Calculated properties

With r2SCAN shifted to the HSE06 gap, we obtain for Li2La3CmSb2O12 [P1, triclinic] a long-wavelength limit of the optical refractive index n∞ of 1.97, an ε_inf of 3.87, a refractive index at a wavelength of 589 nm of 2.00, an optical anisotropy Δn in the long-wavelength limit of 0.027, an optical birefringence at 589 nm of 0.028 and a Vd of 48.

Calculations on GaTi2Si [Amm2, orthorhombic] with DFT (r2SCAN) yield a ħω_p of 3.36 eV, an rms Fermi velocity ⟨v_F²⟩^(1/2) of 3.64 ×10⁵ m/s, a resistivity–mean free path product (ρλ) of 16.2 ×10⁻¹⁶ Ω m², a min. plasma freq. of 2.76 eV, an ωp,max of 4.24 eV and a resistivity scaling figure of merit ρλ for the best axis of 10.2 ×10⁻¹⁶ Ω m².

Calculations on PuScKBr6 [P-31c, trigonal] with r2SCAN+U yield an onset of opposite-spin states below the top of the valence band of 3.75 eV and a width of the fully spin-polarized energy window above the CBM of 0.29 eV.

Calculations on NiPbLi2O4 [Imma, orthorhombic] with r2SCAN+U yield an average spin moment ms per Ni site including the moments it induces of 2 Bohr magnetons.

Calculations on P21/c La2Si2O7(001) on P63/mmc SrAgP(10-12) with r2SCAN+rVV10 yield an ideal work of separation of 0.903 J/m^2 and a d_min (film–substrate) of 2.39 angstrom.

With HSE06 + SOC, we obtain for holes in Mo2ScAgO8 [P-3m1, trigonal] (remark: The holes are so heavy that they may hop rather than move in bands, which the calculation assumes) a S (900 K, doping 1e+18 cm⁻³) of 858 μV K⁻¹, a S (900 K, doping 1e+19 cm⁻³) of 660 μV K⁻¹, a S (900 K, doping 1e+20 cm⁻³) of 461 μV K⁻¹ and a S (900 K, doping 1e+21 cm⁻³) of 260 μV K⁻¹.

With hybrid DFT (HSE06), we obtain for Al5InP6 [R3, rhombohedral] a formation energy per atom of -0.66 eV per atom.

Calculations on OsNaCl5 [C2/c, monoclinic] with r2SCAN+rVV10 yield an energy above the hull (EAH) of 80 meV/atom, a cohesive energy of 3.35 eV per atom, a crystallographic density Dx of 3.83 g/cm³ and a DFT+SOC formation energy of -1.034 eV per atom.

With DFT (r2SCAN), we obtain for Mg2InSbN4 [Pmn21] a lattice thermal conductivity κa at 300 K from r2SCAN BTE calculations of 60.93 W/(m·K), a r2SCAN lattice thermal conductivity κL in the b direction at 300 K from the phonon Boltzmann equation of 37.32 W/(m·K), a r2SCAN BTE lattice thermal conductivity along c at 300 K of 48.13 W/(m·K), a κ-weighted median phonon MFP (r2SCAN, BTE, 300 K) of 292.8 nm, a r2SCAN-BTE orientationally averaged lattice thermal conductivity at 300 K in the isotopically pure limit of 50.12 W/(m·K) and a relative weight of four-phonon processes in the scattering of heat-conducting phonons at 300 K (r2SCAN Boltzmann transport) of 3.4 %.

With r2SCAN+rVV10 shifted to the HSE06 gap, we obtain for ordered Cd0.75Zn0.25Br2 [R-3m, rhombohedral] a long-wavelength limit of the optical refractive index n∞ of 2.00, an ε_inf of 4.00, a refractive index at a wavelength of 589 nm of 2.05, an optical anisotropy Δn in the long-wavelength limit of 0.039, an optical birefringence at 589 nm of 0.043 and a Vd of 27.

Calculations on CaAs [P-62m, hexagonal] with r2SCAN+rVV10 shifted to the HSE06 gap yield a computed offset of the absorption onset above the band gap of 1.59 eV, an absorption threshold for vertical transitions at α = 10 μm⁻¹ of 2.38 eV and an ideal solar cell efficiency for a 0.5 μm thick absorber with direct absorption only of 1.8 %.

Calculations on hexagonal Pr2O3 with DFT (r2SCAN) yield an electron Fröhlich coupling constant of 2.37, a polaronic binding energy of a conduction electron of 151 meV, a m*_pol (electron) of 1.3 m_0, a Fröhlich polaron coupling constant for holes of 3.41 and a binding energy of the hole polaron of 221 meV.